Calculated properties

Si: silicon with 1 O and 1 H added, and 1 Si removed, in charge state −1, structure 40559c by PBEsol → energy from the start -0.64 eV